Calculated properties

(001) lithium tantalate surface (space group Pnma, No. 62), terminated by O (out of 3 O) over half a layer of Li, Ta, 3 O, 2 O (out of 3 O) and Ta
functional: r2SCAN
perpendicular relaxation of the outermost oxygen atoms away from the slab's central plane: -0.08 Å

(0001) NZP-type BaTi4P6O24 surface, terminated by Ti over 3 O, from the bulk band edges
functional: r2SCAN
conduction band minimum below the vacuum level: 1.72 eV

GaAu3Sr2 (space group Pmm2, No. 25)
functional: HSE06
min. optical phonon freq. at Γ (imag. as negative): 49.90 cm-1

PdSeO3 (space group P21/m), holes
functional: r2SCAN + spin-orbit coupling
remark: The undoped crystal's own electrons and holes change the coefficient by 10 μV/K or more up to 10¹⁸ per cm³ at 900 K, and the second set's often at heavier doping and lower temperature too. Those values hang on the gap, and on giving electrons and holes the same relaxation time. r2SCAN usually makes a gap too narrow. HSE06 gives these bands a gap of 2.80 eV
(S²σ/τ)_max at room temperature: 8.9 ×10¹⁰ W/(m K² s)
(S²σ/τ)_max at T = 600 K: 24 ×10¹⁰ W/(m K² s)
(S²σ/τ)_max at T = 900 K: 34 ×10¹⁰ W/(m K² s)